Simulation summary

Calculations on PtNi3Ca2As4 (space group P-4m2) with r2SCAN yield a heat of formation of -0.74 eV per atom.
With PBEsol, we obtain for Hf3Ti3Ni4Zn2 (space group I4mm) (I4mm order with 44% unlike pairs) a heat of formation of -0.31 eV per atom.
With r2SCAN, we obtain for a dilute P solute in A15 Mo3Ge (space group Pm-3n) (remark: it replaces Ge) a ΔH_sol at saturation of 0.74 eV and a ΔV of -3.0 Å³ per solute atom.
Calculations on Sc3Zn7Ga4 (space group C2/m) with r2SCAN yield an imaginary part of the interband dielectric function at 3 eV of 18 and an imaginary part of the interband dielectric function at 5 eV of 9.0.